KSb3O4Br2 (Amm2) was studied in DFT-r2SCAN, where its formation energy equals -1.40 eV per atom.
MoTi2C2 (Cm) was studied in DFT-PBEsol, where its average volume per atom equals 11.4 Å³/atom.
Within r²SCAN+U, by a search for non-collinear orders, CaMn(PO4)2 (C2/m) is found to have a M_tot (noncollinear) of 0.00 μB per formula unit.
Within DFT-r2SCAN, Mg2Ge3O8 (C2/m) is found to have a lattice thermal conductivity along the a axis at 300 K from the Boltzmann transport equation with r2SCAN of 14.43 W m⁻¹ K⁻¹, a b-axis κ_l at T = 300 K obtained by solving the BTE with the r²SCAN functional of 18.55 W m⁻¹ K⁻¹, a phonon thermal conductivity along the c axis at 300 K from r2SCAN Boltzmann transport calculations of 24.52 W m⁻¹ K⁻¹, a phonon mean free path at which the normalized cumulative κ_L reaches 0.5 (BTE with r2SCAN, T = 300 K) of 83.4 nm, a direction-averaged phonon thermal conductivity of the isotopically pure crystal at 300 K from the Boltzmann transport equation with r2SCAN of 19.56 W m⁻¹ K⁻¹ and a four-phonon contribution to the total scattering rate of heat-carrying phonons at 300 K (BTE, r2SCAN) of 3.0 %.
InCdAgSe3 (Cm) was studied in DFT-HSE06, where its calculated E_g equals 0.74 eV.
Within a learned potential, on slabs that it relaxed and DFT didn't, Al3V2C (P63/mmc) (face: (0 0 1)) is found to have an average surface energy of the equilibrium crystal shape from slabs relaxed with a machine-learned potential rather than DFT of 1.62 J m-2, an area fraction of the dominant facet family in the Wulff shape (MLIP-relaxed slabs, no DFT relaxation) of 38 %, a flatness of the Wulff polyhedron based on surface slabs relaxed only with a machine-learned force field of 1.4, a Wulff shape elongation (MLIP-relaxed slabs, no DFT relaxation) of 1, a Wulff particle sphericity Ψ (surface slabs relaxed by a machine-learning force field, not DFT) of 0.87 and a proportion of the equilibrium habit covered by {001} faces, based on MLP-relaxed slabs without DFT re-relaxation of 38 %.
Within r²SCAN+rVV10, C8H9ClO2 (Pnma) is found to have a density of states effective mass for electrons of 7.2 m_0, a CB effective density of states at 300 K of 4.9e+20 cm^-3, an energy separation between the two lowest conduction bands of 0.00 eV, an effective hole mass of 2.6 m_0, a hole density-of-states effective mass of 2.7 m_0 and an effective valence band density of states (300 K) of 1.1e+20 cm^-3.
Within DFT-r2SCAN, CaLa3Zn4 (P4/mmm) is found to have a Ca 3d projected DOS at the Fermi level (states/eV per Ca atom) of 0.42, a La 5d projected DOS at the Fermi level (states/eV per La atom) of 1.08, a La 4f projected DOS at the Fermi level (states/eV per La atom) of 0.12 and a Zn 3d projected DOS at the Fermi level (states/eV per Zn atom) of 0.012.
Within r²SCAN+rVV10, MoSi2 (101) on a CuScS2 (11-20) substrate (remark: this method failed a lab check: work of separation) is found to have a work of separation per unit area of 1.46 J m-2.
A Cu vacancy defect (v_Cu) in bytízite (Cu3SbSe3) (site 4c at 0.21 0.25 0.05, in the growth that favours it most) was studied in r²SCAN with HSE06 band edges, where its formation energy (charge 0, Fermi level at VBM) equals 0.35 eV and its formation energy (charge -1, Fermi level at VBM) equals 0.38 eV.
Within r²SCAN+U, Li4Ni3O3F4 (I4/mmm) is found to have an average volume per atom of 8.7 Å³/atom.
Within r²SCAN+rVV10, Pd20Te7 (11-20) on a BaSe3 (100) substrate is found to have a shortest interfacial contact distance of 2.43 Å and an interface dipole (ID) of 0.00 eV.
the BaZnF4 (010)/Ag2SO4 (011) heterointerface was studied in r²SCAN+rVV10 with HSE06 band edges, where its ΔE_v (BaZnF4 relative to Ag2SO4) equals -2.64 eV and its ΔE_c (BaZnF4 relative to Ag2SO4) equals 1.36 eV.
Within DFT-r2SCAN, In2Ni4Y2La (C2/m) is found to have a per-atom electron population of the occupied La(5d) states of 2.2, a barycentre of the filled part of the La 5d band referenced to the Fermi energy of -2.36 eV, a per-atom electron population of the occupied La(4f) states of 0.2, a barycentre of the filled part of the La 4f band referenced to the Fermi energy of -1.69 eV, a per-atom electron population of the occupied Y(4d) states of 2.1 and a barycentre of the filled part of the Y 4d band referenced to the Fermi energy of -2.10 eV.
Within PET-MAD-S 1.6 (machine-learned potential), AlV2C MAX phase (+4.5% uniaxial strain along [1-100], other dimensions held) is found to have a lowest zone-center optical phonon frequency (negative if imaginary) of 98.99 1/cm.
Within PBEsol+SOC, ε-HfH2 (I4/mmm) is found to have a λ_e-ph of 0.19, a share of the total EPC constant due to the three lowest-frequency phonon branches of 82 %, a T_c of 0.00 K, a T_c (anisotropic) of 0.00 K, an electronic specific heat coefficient γ including electron-phonon enhancement of 1.2 mJ/(K² mol of formula units) and a density of states at the Fermi level for both spins of 0.14 per eV per atom.
Mn4Ce4O11 (Pm) was studied in r²SCAN+U, where its net magnetization equals 0.21 Bohr magnetons per atom.
Within DFT-r2SCAN, MnHf6Ge2 (P-62m) is found to have a ρλ along the worst axis of 58.3 ×10⁻¹⁶ Ω m² and a current spin polarization of 27 %.
Within DFT-r2SCAN, InCu (P63/mmc) is found to have a lattice parameter a of 4.193 Å, a lattice constant c of 4.889 Å, a mass density of 7.957 g cm⁻³, an average distance from each atom to its closest neighbor of 2.578 Å, a shortest bond length from Cu to its first coordination sphere of 2.445 Å and a d_max from Cu to its first coordination shell of 2.712 Å.
K3B6O10Cl (R3m) was studied in optB88-vdW, where its formation energy equals -2.58 eV per atom.
AlCo2FeC (P4/mmm) (-1% biaxial strain in the (100) plane) was studied in MACE-MPA-0 (machine-learned potential), where its lowest zone-center optical phonon frequency (negative if imaginary) equals 129.9 1/cm.
BTe (P-3m1) was studied in r²SCAN+D3(BJ), where its average volume per atom equals 21.0 Å³/atom.
Within r²SCAN+rVV10, C12H22Br2 (C2/c) is found to have a CBM effective mass of 0.76 m_0.
Within DFT-r2SCAN, perovskite ScYO3 is found to have a formation energy of -3.86 eV per atom.
PdIrRh6 (C2/m) was studied in DFT-r2SCAN, where its reflectance trough wavelength equals 400 nm and its minimum reflectance of the dip equals 74 %.
Within r²SCAN+rVV10, the (11-1) ordered Cs1.5K0.5NaYOF5 surface (C2/c) is found to have a surface energy γ of 0.55 J m-2.
Ti2NiAs2 (P63/mmc) was studied in DFT-r2SCAN, where its interband ε_2 at 0.5 eV equals 73, its interband ε_2 at 0.75 eV equals 50, its interband ε_2 at 1 eV equals 36, its interband ε_2 at 1.25 eV equals 27, its interband ε_2 at 1.5 eV equals 22 and its interband ε_2 at 2 eV equals 19.
IrMoV2 (P4/mmm) was studied in DFT-r2SCAN, where its average on-site plus induced spin moment μ_s per V equals 0.41 μ_B.
Within DFT-r2SCAN, NpP2ClO8 (C2/m) is found to have a maximum sphere-projected spin moment of 1.82 μ_B.
Within r²SCAN+rVV10 with HSE06 band edges, Ni on Ge's site in GeO (Pca21) (in the growth that favours it most) is found to have a formation energy (charge 0, Fermi level at VBM) of 2.10 eV, a formation energy (charge -1, Fermi level at VBM) of 3.31 eV and a formation energy (charge -2, Fermi level at VBM) of 4.70 eV.
LaAgO2 (R-3m) was studied in DFT-r2SCAN, where its compression modulus equals 99 GPa.
Within DFT-r2SCAN, CaN2 (I4/mmm) is found to have a zz component of the Ca electric-field-gradient tensor in its principal axis system of -5.12 ×10²¹ V/m², an EFG asymmetry parameter η at the Ca site of 0.00, a Ca quadrupolar coupling magnitude of 5.05 MHz, a highest zero-field quadrupole resonance frequency of the Ca nuclei of 1.08 MHz and a zz component of the N electric-field-gradient tensor in its principal axis system of 0.03 ×10²¹ V/m².